When Ca$_{2}$Br$_{3}$Cl (#164) is calculated with HSE, the calculated layer band gap is 6.51 eV.

We ran r2SCAN+rVV10 on Ti$_{2}$TeS$_{6}$ (#12) and found that its calculated layer band gap is 0.51 eV, its calculated layer least direct gap is 0.53 eV and its calculated layer band gap with spin-orbit coupling is 0.50 eV.

We ran HSE on C$_{6}$H$_{6}$NO$_{6}$PZn (#11) and found that its calculated layer band gap is 4.05 eV.

We ran HSE on C$_{16}$H$_{18}$Cu$_{3}$N$_{2}$O$_{18}$P$_{4}$ (#2) and found that its calculated layer band gap is 4.05 eV.

We ran HSE on ScTeI (Pmmn) and found that its calculated layer band gap is 1.56 eV.

We ran HSE on VOF$_{3}$ (#14) and found that its calculated layer band gap is 4.47 eV.

When CaTc2O8 (P-3m1) is calculated with HSE, the calculated layer band gap is 4.99 eV.

When NiPt$_{3}$Te$_{8}$ (#12) is calculated with HSE, the calculated layer band gap is 0.56 eV.

When MnIn$_{2}$Cl$_{2}$F$_{2}$ (#12) is calculated with r2SCAN+U+rVV10, the calculated layer band gap is 2.87 eV and the calculated layer least direct gap is 2.96 eV.

We ran HSE on C12H22CaO14 (C2) and found that its calculated layer band gap is 6.24 eV.